First-principles data

With r2SCAN, we obtain for Pt2CoHf [I4/mmm] a net magnetic moment of 1.8 μB/formula unit.

Calculations on SrY6HfN8 [Fm-3m] with r2SCAN yield a magnetic moment of 0.00 μB per formula unit.

Calculations on Ta2ZrO7 [C2] with r2SCAN yield a net moment of 0.00 μB/formula unit.

Calculations on LiGa2O4H [Pm] with r2SCAN yield a net moment of 0.00 μB/formula unit.

Calculations on orthorhombic gadolinium orthoaluminate with r²SCAN+rVV10 yield a magnetic moment of 0.00 μB/formula unit.

With r2SCAN, we obtain for CuIrGe2 [Pnnm] a magnetic moment of 0.00 μB per formula unit.

Calculations on AuAl5Si4 [P-4m2] with r2SCAN yield a total magnetic moment per formula unit of 0.00 μB.

With LDA, we obtain for RuMn2C6As6 [P-31m] (remark: another spin order may be lower) a total magnetic moment of 10.04 μB/formula unit.

Calculations on CoFrPO4 [Pna2_1] with r²SCAN+U yield a magnetic moment of 0.00 μB per formula unit.

Calculations on PdFe2 [P-3m1] with WC (remark: another spin order may be lower) yield a net magnetic moment of 5.94 μB per formula unit.

With r2SCAN, we obtain for Fe2MnGa [I4/mmm] a total spin moment of 0.00 μB per formula unit.

With r2SCAN, we obtain for Ba2MnO3 [C2/c] a net moment per formula unit of 0.00 μB.

With r2SCAN, we obtain for MnCdS2 [P3m1] a total magnetic moment per formula unit of 0.00 μB.

With r²SCANh, we obtain for Bi2CaO4 [C2/c] a net magnetic moment per f.u. of 0.00 Bohr magnetons.

With LDA+U, we obtain for Mn2SrH6 [P6/mmm] (remark: other calculations of this phase find no net moment) a total spin moment of 7.49 μB/formula unit.

With r²SCAN+U+rVV10, we obtain for FeCaCs2I6 [C2/m] a magnetic moment of 0.00 μB/formula unit.

Calculations on TcCd8Hg2MgS12 [P1] with HSEsol yield a magnetic moment per formula unit of 0.00 μB.

With r²SCAN+rVV10, we obtain for Si7C7F [P-3m1] a magnetic moment of 0.00 μB/formula unit.

With HSE12s, we obtain for In12Cr [Im-3] (remark: not the ground state) a net magnetic moment of 4.36 μB per formula unit.

Calculations on PbZnYb [P6_3mc] with r2SCAN yield a total magnetic moment per formula unit of 0.00 μB.

With r2SCAN, we obtain for Zn2Sc3Y [Pmc2_1] a magnetic moment of 0.00 μB per formula unit.

With r2SCAN, we obtain for GeO2 [I-42d] a net magnetic moment of 0.00 μB per formula unit.

With r2SCAN, we obtain for SrB2P2O9 [C2] a M_tot of 0.00 μB per formula unit.

Calculations on CaTeI [P4/nmm] with r²SCAN+rVV10 yield a total magnetic moment of 0.00 μB/formula unit.

With HSE06, we obtain for Lu2O2S (lutetium oxysulphide) [P-3m1] a M_tot of 0.00 μB per formula unit.

Calculations on TiInO3 [R3c] with RPBE (remark: another spin order may be lower) yield a magnetic moment per formula unit of 0.74 μB.

With r2SCAN, we obtain for Bi2Mn2Ca [P2_1/m] (remark: not the ground state) a total magnetic moment per formula unit of 8.44 μB.

Calculations on CuSiAsTe [Pmn2_1] with r2SCAN yield a net magnetic moment of 0.00 μB/formula unit.

With r2SCAN, we obtain for CaRhSn2 [Cmcm] a net magnetic moment of 0.00 μB/formula unit.

Calculations on Zn3Cr [I4/mmm] with HSE06 (remark: other calculations of this phase find no net moment) yield a net magnetic moment of 3.93 μB per formula unit.

With r2SCAN, we obtain for Nb2MoTcB6 [Amm2] a magnetic moment per formula unit of 0.00 μB.

With r2SCAN, we obtain for VMg3O4 [Cmmm] a magnetic moment of 0.00 μB per formula unit.